DFT results

crystal  functional  remark  conduction offset (film less substrate) [eV]
cubic AlAs(110)/cubic InP(110) heterointerface  r2SCAN+rVV10 with dielectric-dependent hybrid r2SCAN band edges  this method missed its lab check  0.44
cubic InP(110)/tetragonal CuGaTe₂(110) heterointerface  r2SCAN+rVV10 with HSE06 band edges  this method missed its lab check  -0.50